Computed values

With r2SCAN, we obtain for Y₂Ni₁₂Si₇ (P6̄) an energy width ΔE of the hyperbolic window of 0.00 eV and a mean ε2 over 800–2500 nm (interband only, no Drude term) of 46.
Calculations on CuZnSb2 (Amm2) with r2SCAN yield an imaginary dielectric function ε2 (interband only) at 0.5 eV of 37, an imaginary dielectric function ε2 (interband only) at 0.75 eV of 19, an imaginary dielectric function ε2 (interband only) at 1 eV of 13, an imaginary dielectric function ε2 (interband only) at 1.25 eV of 12, an imaginary dielectric function ε2 (interband only) at 1.5 eV of 14 and an imaginary dielectric function ε2 (interband only) at 2 eV of 10.
With r2SCAN, we obtain for Ba2Au4Zn3Bi (P-4m2) a principal EFG component Vzz at the Ba site of 1.15 ×10²¹ V/m², a Ba-site field-gradient asymmetry parameter of 0.39, a magnitude of CQ(Ba) of 6.55 MHz, a position of the highest-frequency peak in the barium NQR spectrum of 3.36 MHz, a principal EFG component Vzz at the Bi site of -29.7 ×10²¹ V/m² and a Bi-site field-gradient asymmetry parameter of 0.00.
Calculations on HfZr2Ag (P4/mmm) (-1% biaxial strain in the (110) plane) with LAK yield a N(E) within ~0.2 eV of EF of 0.753 states/eV per atom and an average band velocity magnitude at EF of 2.866 10⁵ m/s.
With r2SCAN, we obtain for MgPbSnSe₃ (P3m1) a calculated maximum gap around the Fermi energy of 0.402 eV and a calculated energy gap between occupied and unoccupied states of 0.402 eV.
With r2SCAN, we obtain for Ag₂ScAsSe₄ (Imma) a B0 of 71 GPa.
Calculations on C₁₄H₁₈N₄O₂S₂Si (C2) with r2SCAN+rVV10 yield a calculated minimum direct band gap of 2.75 eV.
Calculations on a Ge antisite on the Cu site in wurtzite-stannite Cu₂HgGeS₄ with HSE06 yield an E(+3/+1) - E_VBM of 0.17 eV and an E_CBM - E(+3/+1) of 1.02 eV.
With r2SCAN with HSE06 band edges, we obtain for Cu vacancy in NaCuZrS3 (Cmcm) (in the growth that favours it most) a formation energy (charge +1, Fermi level at VBM) of 1.17 eV, a formation energy (charge 0, Fermi level at VBM) of 1.05 eV and a formation energy (charge -1, Fermi level at VBM) of 1.06 eV.
Calculations on n-type conduction in CrB-type vanadium monoboride with r2SCAN + SOC (remark: The undoped crystal's own electrons and holes change the coefficient by 10 μV/K or more up to 10²¹ per cm³ at 300 K, up to 10²¹ at 600 K and up to 10²¹ at 900 K, and the second set's often at heavier doping and lower temperature too. Those values hang on the overlap, and on giving electrons and holes the same relaxation time. r2SCAN can close a real gap. HSE06 gives these bands no gap) yield a maximum PF/τ at 300 K of 12 ×10¹⁰ W/(m K² s), a maximum PF/τ at 600 K of 33 ×10¹⁰ W/(m K² s) and a maximum PF/τ at 900 K of 47 ×10¹⁰ W/(m K² s).
With LDA, we obtain for CaBi₂NbO₆ (R3) a formation energy from the elements of -2.34 eV per atom.
With r2SCAN, we obtain for Ni₂NbIn (Fm3̄m) a reflectivity (450 nm) of 53 %, a reflectivity (550 nm) of 49 %, a reflectivity (633 nm) of 49 % and a reflectivity (650 nm) of 49 %.
With r2SCAN, we obtain for Lu₂AlSi₂ (Immm) a formation energy from the elements of -0.74 eV per atom.
Calculations on anhydrite (CaSO4) (Cmcm) with r2SCAN yield a G-modulus of 33.7 GPa, an elastic modulus (E) of 86.8 GPa, a transverse contraction ratio of 0.29, a theoretical density of 2.97 g/cm3, a modulus of hydrostatic compression of 68.5 GPa and an elastic anisotropy index Aᵁ of 2.7. When CaSO4 (Cmcm) is measured, the shear modulus is 29.1 GPa (anhydrite), the Young's modulus is 79 GPa (anhydrite), the Poisson's ratio is 0.28 (anhydrite), the density is 2.96 g/cm³ (CaSO4 II (anhydrite)) and the bulk modulus is 56.1 GPa (anhydrite, adiabatic).
Calculations on Cu on Zn's site next to Si on Zn's site in wurtzite ZnO (P63mc) with HSE06 yield a binding energy Eb (energy released on pairing) for Cu(Zn)[0] + Si(Zn)[+2] -> (Cu(Zn)–Si(Zn))[+2] of 0.22 eV and a binding energy Eb (energy released on pairing) for Cu(Zn)[0] + Si(Zn)[+2] + e⁻ -> (Cu(Zn)–Si(Zn))[+1] of 0.97 eV.
With r2SCAN, we obtain for La₃MnN₅ (I4/mcm) a free-carrier plasma frequency of 1.50 eV, a √⟨v_F²⟩ of 1.82 ×10⁵ m/s, a resistivity–mean free path product (ρλ) of 45.2 ×10⁻¹⁶ Ω m², a min. plasma freq. of 1.39 eV, a maximum plasma frequency of 1.56 eV and a resistivity scaling figure of merit ρλ for the best axis of 44.4 ×10⁻¹⁶ Ω m².